First-principles data

Formula & Space group & Method & Result \\
\hline
C12H8INO2 & #43 & r2SCAN+rVV10 & elastic constant (C44) 2.3 GPa; elastic constant (C55) 0.6 GPa; elastic constant (C66) 4.7 GPa \\
lanthanum rhodium silicide La2RhSi2 & #12 & r²SCAN & elastic constant (C44) 27.4 GPa; elastic constant (C55) 39.0 GPa; elastic constant (C66) 25.9 GPa; elastic constant (C15) -4.5 GPa; elastic constant (C25) -2.5 GPa; elastic constant (C35) -24.9 GPa \\
Ag3(AsO4)2 & P21/c & r²SCAN & elastic constant (C44) 27.2 GPa; elastic constant (C55) 25.9 GPa; elastic constant (C66) 25.8 GPa; elastic constant (C15) 1.5 GPa; elastic constant (C25) -9.8 GPa; elastic constant (C35) -0.9 GPa \\
vanadium platinum boride VPtB & #63 & r²SCAN & elastic constant (C11) 308 GPa; elastic constant (C12) 255 GPa; elastic constant (C13) 206 GPa; elastic constant (C22) 316 GPa; elastic constant (C23) 225 GPa; elastic constant (C33) 344 GPa \\
thallium strontium chromium oxide Tl2SrCr2O8 & #166 & r²SCAN & elastic constant (C11) 51.2 GPa; elastic constant (C12) 44.0 GPa; elastic constant (C13) 27.2 GPa; elastic constant (C33) 61.0 GPa; elastic constant (C44) 13.0 GPa; elastic constant (C14) 3.1 GPa \\
PbCuAsO4 & #2 & r²SCAN & elastic constant (C45) -6.4 GPa; elastic constant (C46) -0.8 GPa; elastic constant (C56) 2.0 GPa \\
SnSb2Te3 & #164 & r2SCAN+rVV10 & elastic constant (C11) 60.5 GPa; elastic constant (C12) 35.5 GPa; elastic constant (C13) 25.1 GPa; elastic constant (C33) 37.2 GPa; elastic constant (C44) 6.4 GPa; elastic constant (C14) -4.3 GPa \\
Y2W3Si4 & P21/c & r²SCAN & elastic constant (C46) -1.2 GPa \\
KGdSiS4 & #4 & r2SCAN+rVV10 & elastic constant (C44) 11.3 GPa; elastic constant (C55) 15.5 GPa; elastic constant (C66) 18.5 GPa; elastic constant (C15) -11.0 GPa; elastic constant (C25) 0.3 GPa; elastic constant (C35) 0.5 GPa \\
PdSiSb & #14 & r²SCAN & elastic constant (C46) 2.0 GPa \\
calcium tin telluride CaSn5Te6 & #12 & r2SCAN+rVV10 & elastic constant (C11) 82.4 GPa; elastic constant (C12) 20.0 GPa; elastic constant (C13) 34.9 GPa; elastic constant (C22) 82.1 GPa; elastic constant (C23) 35.2 GPa; elastic constant (C33) 67.4 GPa \\
barium gallium oxide Ba3GaO & #62 & r2SCAN+rVV10 & elastic constant (C11) 58.5 GPa; elastic constant (C12) 26.8 GPa; elastic constant (C13) 24.9 GPa; elastic constant (C22) 54.7 GPa; elastic constant (C23) 29.4 GPa; elastic constant (C33) 61.5 GPa \\